Calculations on HfGeSi in Cmcm with r²SCAN yield a mass density of 9.07 g/cc, an energy relative to competing phases of 61 meV/atom, an E_coh of 5.48 eV atom⁻¹ and a DOS at the Fermi level of 0.23 per eV per atom.
With r²SCAN, we obtain for CsTaF6 in R-3 a mass density of 4.90 g/cc, an energy relative to competing phases of -64 meV/atom and an E_coh of 5.28 eV atom⁻¹.
With r²SCAN, we obtain for B20-type MnGe a mass density of 7.40 g/cc, an energy relative to competing phases of 88 meV/atom, an E_coh of 3.62 eV atom⁻¹ and a DOS at the Fermi level of 0.41 per eV per atom.
With r²SCAN, we obtain for TbCuS2 in P21/c a mass density of 6.38 g/cc and an energy relative to competing phases of -20 meV/atom.
With r2SCAN+rVV10, we obtain for amorphous (Si0.37Hf0.36Zr0.27)O2 (remark: a learned potential made the glass) a ρ of 5.623 g/cc, an elastic modulus (E) of 107.046 GPa, a mean cationic coordination number ⟨CN⟩ of 5.385, a bond length (mean) of 1.978 Å and an energy of formation from the elements of -3.385 eV atom⁻¹.
With r2SCAN+rVV10, we obtain for Hg2AsF6 in I4/mmm a mass density of 6.21 g/cc, an energy relative to competing phases of 190 meV/atom, an E_coh of 2.83 eV atom⁻¹ and a DOS at the Fermi level of 0.25 per eV per atom.
With r2SCAN+U+rVV10, we obtain for C14H30CoN2O16 in P-1 a mass density of 1.77 g/cc.
With r²SCAN, we obtain for NiRh2IrAl4 in R-3m a mass density of 9.00 g/cc.
Experiment gives Bi2Se3 (R-3m) a density of 7.27 g/cm³ (solid at its melting point). With r2SCAN+D4, we obtain for Bi2Se3 in Fd-3m a mass density of 5.73 g/cc and an energy relative to competing phases of 279 meV/atom.
Calculations on amorphous Sn29Al25In24Ga22 oxide with r2SCAN+rVV10 (remark: a learned potential made the glass) yield a ρ of 5.77 g/cc.
Calculations on amorphous IZO (Zn:In = 64:36) with r2SCAN+rVV10 (remark: a learned potential made the glass) yield a ρ of 6.134 g/cc, an elastic modulus (E) of 96.3 GPa, a mean cationic coordination number ⟨CN⟩ of 4.62, a bond length (mean) of 2.054 Å and an energy of formation from the elements of -1.63 eV atom⁻¹.
With r²SCAN, we obtain for MoNb2N3 in P63/mmc a mass density of 8.576 g/cc, a mean nearest-neighbour (NN) spacing of 2.186 Å, an a-axis lattice constant of 2.948 Å, a length of lattice vector c of 16.66 Å and a mean bond length between the Mo site and its 6 nearest neighbours of 2.169 Å.